We ran PBEsol on intermetallic Mg2PtAg (space group Fm-3m, no. 225) and found that its lowest zone-centre optic mode frequency (negative when imaginary) is 90.00 cm-1, its αV/3 (300 K) is 16.33 ×10⁻⁶ K⁻¹, its mean Gruneisen parameter ⟨γ⟩ (300 K) is 2.079, its heat capacity Cp at 300 K is 97.04 J/(mol K) and its S(298.15 K) is 144.56 J/(mol K).
When PbPa2F11 (space group Ibam) is calculated with r2SCAN, the E above hull is 25 meV atom⁻¹, the atomization energy per atom is 5.57 eV atom⁻¹, the Fermi-level density of states is 0.56 per eV per atom, the band-structure Sommerfeld coefficient γ_band is 18.5 mJ/(mol K²), the crystal density is 5.52 g/cm^3 and the formation energy with SOC is -3.749 eV atom⁻¹.
We ran r2SCAN on intermetallic CoNi2Al3 (space group P4/mmm, no. 123) and found that its E above hull is 7 meV atom⁻¹, its atomization energy per atom is 4.76 eV atom⁻¹, its Fermi-level density of states is 0.34 per eV per atom, its band-structure Sommerfeld coefficient γ_band is 4.86 mJ/(mol K²) and its crystal density is 6.11 g/cm^3.
We ran r2SCAN on pentaniobium trisilicide (Nb5Si3) (space group I4/mcm, no. 140) and found that its E above hull is 0.0 meV atom⁻¹, its atomization energy per atom is 6.51 eV atom⁻¹, its Fermi-level density of states is 0.37 per eV per atom, its band-structure Sommerfeld coefficient γ_band is 7.04 mJ/(mol K²) and its crystal density is 7.07 g/cm^3. Experimentally, Nb5Si3 (I4/mcm) has a density of 7.2 g/cm³ (α).